DFT results

* Ni(PF6)2 (P-1): r2SCAN+U+rVV10 C44 22.4 GPa, C55 19.4 GPa, C66 24.4 GPa, C14 -4.2 GPa, C15 -2.1 GPa, C16 -4.1 GPa
* Hf2RhGa2 (#127): r²SCAN (remark: elastically unstable) C11 87.1 GPa, C12 295 GPa, C13 104 GPa, C33 231 GPa, C44 110 GPa, C66 98.8 GPa
* CaGa2Sn (P4/mmm): r²SCAN C11 71.8 GPa, C12 43.9 GPa, C13 33.4 GPa, C33 81.9 GPa, C44 22.1 GPa, C66 22.2 GPa
* Sr3In4Ga2 (#12): r²SCAN C11 74.1 GPa, C12 24.5 GPa, C13 15.4 GPa, C22 87.9 GPa, C23 26.3 GPa, C33 69.0 GPa
* C4H10ClNO3 (#4): r2SCAN+rVV10 C11 22.0 GPa, C12 15.8 GPa, C13 14.1 GPa, C22 24.8 GPa, C23 11.5 GPa, C33 22.0 GPa
* Y2MgIn9 (#123): r²SCAN C11 77.5 GPa, C12 47.6 GPa, C13 41.5 GPa, C33 80.2 GPa, C44 9.5 GPa, C66 20.5 GPa
* Ta3Mo2Rh (#123): r²SCAN C11 393 GPa, C12 194 GPa, C13 153 GPa, C33 412 GPa, C44 51.9 GPa, C66 69.0 GPa
* La3Mg3Ru2 (#12): r²SCAN C44 20.1 GPa, C55 23.3 GPa, C66 17.7 GPa, C15 -4.4 GPa, C25 -1.0 GPa, C35 0.1 GPa
* FePt3Sb8 (#10): r²SCAN C11 145 GPa, C12 95.5 GPa, C13 63.0 GPa, C22 141 GPa, C23 44.4 GPa, C33 231 GPa
* Zr6CBi (#148): r²SCAN C15 -5.8 GPa
* TiNbO4 (#2): r2SCAN+U C44 75.7 GPa, C55 69.1 GPa, C66 98.5 GPa, C14 2.9 GPa, C15 10.4 GPa, C16 -2.5 GPa
* Ba7Rh2Ag2 (#2): r²SCAN C44 8.7 GPa, C55 4.4 GPa, C66 5.8 GPa, C14 1.0 GPa, C15 -4.9 GPa, C16 2.6 GPa